Simulation summary

zinc-blende cadmium sulphide (No. 216), uniaxially strained by +3% along [110], zero transverse strain; mBJ; CBM effective mass 0.25 m₀ [measured: unstrained CdS (P63mc): electron mass 0.2 m_e (300 K)]
rhombohedral YInSe3 (No. 160); r²SCAN+rVV10; CBM effective mass 0.19 m₀
spinel MnSc2S4; r2SCAN meta-GGA; CBM effective mass 0.81 m₀
rhombohedral Sr2InRh3O8 (No. 160); DFT (PBEsol); CBM effective mass 1.16 m₀
TiCoCuSn (F-43m); r2SCAN meta-GGA; CBM effective mass 0.60 m₀
FeTeCl7 (P1), at 4 GPa; DFT-LDA (remark: doubtful); CBM effective mass 5.57 m₀
ZrO2 (P42/nmc); r2SCAN meta-GGA; CBM effective mass 0.84 m₀
Ti5Pt4NiGe5 (R3m); revTPSS; CBM effective mass 1.98 m₀
Hf2ZrS4Se2 (P-3m1); r²SCAN+D3(BJ); CBM effective mass 0.48 m₀
trigonal Na2Li2OsO6 (No. 162); r2SCAN meta-GGA; CBM effective mass 1.90 m₀
orthorhombic Y2FeSbO7 (No. 74); r²SCAN+U; CBM effective mass 4.90 m₀
monoclinic AgHg2ScSe3S (No. 8); r2SCAN meta-GGA; CBM effective mass 0.23 m₀
TiSn2S3Se3 (R3); HSE06+D3(BJ); CBM effective mass 0.49 m₀
double perovskite Sr2NiTeO6 (No. 12); r²SCAN+U; CBM effective mass 0.41 m₀
orthorhombic NaSr3Sb2H (No. 71); r²SCAN+rVV10; CBM effective mass 0.75 m₀
monoclinic K2Zn2O3 (No. 14); HSE06 with spin-orbit coupling where it matters, over all directions; CBM effective mass 0.32 m₀
C2H9N4Te4P (Cc), at 2.5 GPa; r²SCAN+D3(BJ); CBM effective mass 1.40 m₀
rhombohedral NaBrF2 (No. 166); DFT (PBEsol); CBM effective mass 0.80 m₀
trigonal PrNdGeI2 (No. 156); r²SCAN+rVV10; CBM effective mass 0.29 m₀
triclinic C14H12N2O4 (No. 2); rVV10 (remark: doubtful); CBM effective mass 3.40 m₀
RbAlSi3O8 (P-1); r2SCAN meta-GGA; CBM effective mass 0.50 m₀
orthorhombic Ga5P4Sb (No. 44); DFT (PBEsol) (remark: doubtful); CBM effective mass 0.30 m₀
Na2SrSnS4 (R3c); r2SCAN meta-GGA; CBM effective mass 0.46 m₀
orthorhombic calcium scandate (No. 63); r2SCAN meta-GGA; CBM effective mass 0.90 m₀
monoclinic CsNaIn2Br4 (No. 10); BLYP; CBM effective mass 0.47 m₀
trigonal FrMo(SO4)2 (No. 147); r²SCAN+U; CBM effective mass 7.80 m₀
rhombohedral potassium hexafluorovanadate(V) (No. 148); r2SCAN meta-GGA; CBM effective mass 29.00 m₀
Rb4La3BiS8 (R-3m); r²SCAN+rVV10; CBM effective mass 0.80 m₀
orthorhombic CeSCl (No. 61); r²SCAN+rVV10; CBM effective mass 47.00 m₀
monoclinic TlLa2NiO6 (No. 14); r²SCAN+U; CBM effective mass 1.40 m₀
orthorhombic SrCaPb (No. 62), shear strain of +3.6% between the [010] and [001] directions; DFT-LDA (remark: doubtful: the gap is so narrow that the bands may be inverted); CBM effective mass 0.13 m₀
ferroelectric lithium tantalate (No. 161); r²SCAN+rVV10, without spin-orbit coupling, over all directions; CBM effective mass 1.37 m₀